When LaNi2P2 [P4/nmm] is calculated with r2SCAN, the r²SCAN fraction of the positive part of CTE(300 K) compensated by modes with γi < 0 is 0.00 % and the mean linear thermal expansion coefficient at 300 K within the full quasi-harmonic approximation (r2SCAN) is 15.1 10⁻⁶/K.

We ran r2SCAN on Ga2BeO4 [#62] and found that its r²SCAN fraction of the positive part of CTE(300 K) compensated by modes with γi < 0 is 0.00 % and its mean linear thermal expansion coefficient at 300 K within the full quasi-harmonic approximation (r2SCAN) is 6.9 10⁻⁶/K.